Computed values

Task: estimate the r2SCAN+rVV10 with HSE06 band edges result for the Ti2CCl2–1L-GeSe interface (remark: this method failed a lab check: a barrier's change between two contacts, against spectra).
Answer: ΦBn 1.377 eV and ΦBp 0.493 eV